First-principles data

Task: estimate the r2SCAN result for orthorhombic BeLi$_2$S$_4$Si (Pmn2$_1$, No. 31).
Answer: reflectance at a wavelength of 58.4 nm from time-dependent density functional theory 9.8 %, reflectance at a wavelength of 30.4 nm from time-dependent density functional theory 0.20 %, attenuation length at a wavelength of 58.4 nm from time-dependent DFT 20.0 nm, attenuation length at a wavelength of 30.4 nm from time-dependent DFT 370.5 nm and α⁻¹(30.4 nm)/α⁻¹(58.4 nm) 18.5

Task: estimate the LDA result for orthorhombic Cl$_2$Mg (Pnma, No. 62).
Answer: reflectance at a wavelength of 58.4 nm from time-dependent density functional theory 8.5 %, reflectance at a wavelength of 30.4 nm from time-dependent density functional theory 0.24 %, attenuation length at a wavelength of 58.4 nm from time-dependent DFT 12.6 nm, attenuation length at a wavelength of 30.4 nm from time-dependent DFT 373.6 nm and α⁻¹(30.4 nm)/α⁻¹(58.4 nm) 29.5